Calculated properties

## beta-NaFeO2-type LiGaS2, gap: G0W0, wavelength: 589, thickness: 500
r2SCAN with independent particles and G0W0's gap, at 589 nm results
n at 589 nm (for ħω < direct Eg): 2.14
birefringence at 589 nm (if below the direct band gap): 0.017